Compound  Space group  Case  Functional  Remark  Result
IrMn  #123  ε_biax = +1.5% in the (001) plane, all other strains zero  HISS  -  density of states within about 0.4 eV of the Fermi level 0.566 states/eV per atom; spin polarisation near the Fermi level -27.50 %; largest spin moment on one atom 4.144 μB
Ba2RuO2Se2  C2/m  As substituting for Se, 12.5% As  DFT (r2SCAN)  -  lattice constant a 12.31 Å; lattice constant b 4.059 Å; lattice constant c 7.247 Å; change in volume per atom 0.597 %
Ag2CaSn  #225  -  DFT (r2SCAN)  -  mean Bader charge (Ca) 1.35 e; mean Bader charge (Ag) -0.50 e; mean Bader charge (Sn) -0.36 e
La2O4  #12  (11-1) facet, terminated by O over O and La, from the bulk band edges  DFT (r2SCAN)  -  surface electron affinity 1.36 eV
CsSbSe3Zn  #11  -  r²SCAN+rVV10  -  field gradient Vzz (Cs) -6.22 ×10²¹ V/m²; field gradient's asymmetry (Cs) 0.74; quadrupole coupling size (Cs) 0.516 MHz; highest NQR line (Cs) 0.104 MHz; field gradient Vzz (Zn) 1.15 ×10²¹ V/m²; field gradient's asymmetry (Zn) 0.93
Pd4Pt4W  #139  -  DFT (r2SCAN)  -  mean interband ε2 from 800 to 2500 nm 60
Li2CuBrCl2  Cmc21  -  DFT (r2SCAN)  -  electron density of states mass 0.43 m_e; effective density of conduction states at 300 K 7e+18 per cm³; distance to the next conduction band 1.65 eV; hole mass 14 m_e; hole density of states mass 23 m_e; effective density of valence states at 300 K 2.8e+21 per cm³
Pm-3m SrZrO3(100) on F-43m GaAs(100), fit 2  -  -  r²SCAN+rVV10  -  work of separation 1.36 J/m²; shortest distance across 1.88 Å; interface dipole -1.14 eV
Ni2Ir  Cmcm  -  DFT (r2SCAN)  -  permittivity at 633 nm (ε1) -18; permittivity at 633 nm (ε2) 34
LuGaO3  P63cm  electrons  r²SCAN + SOC  -  highest power factor over relaxation time (300 K) 2.4 ×10¹⁰ W/(m K² s); highest power factor over relaxation time (600 K) 7.0 ×10¹⁰ W/(m K² s); highest power factor over relaxation time (900 K) 13 ×10¹⁰ W/(m K² s)
NbOSc3  #221  -  DFT (r2SCAN)  -  log moment slope with log volume 4.71; hydrostatic bulk modulus 105 GPa
K4CrO4  P-1  -  hybrid DFT (HSE06)  -  sizes of the largest moments within atomic spheres (Cr) 1.54 μB
kappa-AsHf9Mo4  -  -  DFT (r2SCAN)  -  states at Fermi level with spin-orbit coupling 0.52 per eV per atom
Ge2Se5Sr2  #14  Sb_{Se} center, Wyckoff site 4e at 0.1, 0.09, 0.94, growth conditions giving the lowest defect formation energy  r²SCAN+rVV10 with HSE06 band edges  -  formation energy with Fermi level in mid gap 1.29 eV
As3C3V4W2  #15  -  DFT (r2SCAN)  -  states at Fermi level with spin-orbit coupling 0.55 per eV per atom
BiF3  #63  -  MACE-MPA-0+D3(BJ) (machine-learned potential)  -  lowest optical phonon at the zone centre (negative if imaginary) 43.92 cm⁻¹
CoH5Sr2  #107  -  DFT (r2SCAN)  -  distance to the next valence band 1.27 eV
Al3C3Hf2Mn4  #15  -  DFT (r2SCAN)  -  nearest neighbours (Mn–C) 1.98 Å; nearest neighbours (Hf–C) 2.25 Å; nearest neighbours (Al–Al) 2.59 Å
AsBr2CaClPb2  #123  -  DFT (LDA)  -  bulk modulus 43 GPa
Br8CaPbSr2  #10  -  r²SCAN+rVV10 shifted to the HSE06 gap  -  onset of direct absorption at 1 per μm 4.84 eV; calculated onset above band gap 0.26 eV; onset of direct absorption at 10 per μm 4.96 eV; direct absorption at 589 nm 0.00 per μm; efficiency of an ideal solar cell 0.5 μm thick by direct absorption 0.0 %
Ge2P2Sr  #105  -  DFT (r2SCAN)  -  mean phonon frequency (Sr) 86 cm-1; mean phonon frequency (Ge) 190 cm-1; mean phonon frequency (P) 251 cm-1
Ca2AgGa3  Fmmm  -  DFT (r2SCAN)  -  mean Bader charge (Ca) 1.38 e; mean Bader charge (Ag) -0.86 e; mean Bader charge (Ga) -0.63 e
GaIr3Sc4  #123  -  DFT (r2SCAN)  -  hydrostatic bulk modulus 150 GPa
AlB3Ba3O9  #148  -  DFT (r2SCAN)  without LO-TO splitting  highest zone-center phonon 1315 cm⁻¹
CaLaAgF6  P3  -  DFT (r2SCAN)  -  density 5.38 g/cm³
TiV3O8  Cc  -  r²SCAN+U and HSE06  -  largest longitudinal e 0.44 C/m²; largest longitudinal d 2.9 pC/N; largest shear d 4.0 pC/N; size of hydrostatic d 1.1 pC/N; largest longitudinal g 16.1 mV m/N; largest thickness coupling k2 0.4 %
P-4m2 AlGaAs2(100) [zincblende (110)] on F-43m SiGe(110)  -  -  r²SCAN+rVV10 with dielectric-dependent hybrid r²SCAN band edges  not checked against measurements  valence offset (film less substrate) -0.75 eV; conduction offset (film less substrate) 0.09 eV
O2SSeSr2Zn2  #156  H_{i} center, optimal growth conditions for forming the defect  r²SCAN with HSE06 band edges  -  formation energy with Fermi level at valence band top (charge +1) -0.54 eV; formation energy with Fermi level at valence band top (charge -1) 4.06 eV
junction between Al0.6875In0.3125N and Ga0.9375Al0.0625N, pseudomorphic on Al0.6875In0.3125N(0001)  -  -  HSE06 + SOC  -  electron barrier from the first layer into the second 0.135 eV; calculated first layer's gap 2.954 eV; calculated second layer's gap 3.083 eV
Ca2YZn2  P4/mbm  -  DFT (r2SCAN)  metallic, and in good metals electrons carry most of the heat  bulk over shear modulus 1.81; longitudinal sound speed 4.25 km/s; transverse sound speed 2.40 km/s; mean sound speed 2.67 km/s; Debye temperature 264 K; minimum lattice thermal conductivity 0.55 W/(m K)
AsCdSbSn  #24  -  r²SCAN + SOC  The undoped crystal's own electrons and holes change the coefficient by 10 μV/K or more up to 10¹⁹ per cm³ at 300 K, up to 10¹⁹ at 600 K and up to 10²⁰ at 900 K, and the second set's often at heavier doping and lower temperature too. Those values, of which some even have their sign reversed, hang on the gap, and on giving electrons and holes the same relaxation time. r2SCAN usually makes a gap too narrow. HSE06 gives these bands a gap of 0.01 eV  undoped carriers of each sign (300 K) 1.1e+18 per cm³; undoped carriers of each sign (600 K) 4.4e+18 per cm³; undoped carriers of each sign (900 K) 1.3e+19 per cm³
MoAu2Cu  P4/mmm  -  hybrid DFT (HSE06)  -  calculated band gap 0.00 eV